Computed values

[r²SCAN with spin–orbit coupling] W2HfO8 in P2_13, electrons (remark: The electrons are so heavy that they may hop rather than move in bands, which the calculation assumes): S (600 K, doping 1e+18 cm⁻³) = -762 μV K⁻¹, S (600 K, doping 1e+19 cm⁻³) = -563 μV K⁻¹, S (600 K, doping 1e+20 cm⁻³) = -364 μV K⁻¹, S (600 K, doping 1e+21 cm⁻³) = -159 μV K⁻¹
[PBE0] c-In2O3, (Si_In–Zn_In) defect complex: (+1/0) defect level above the top of the valence band = 1.33 eV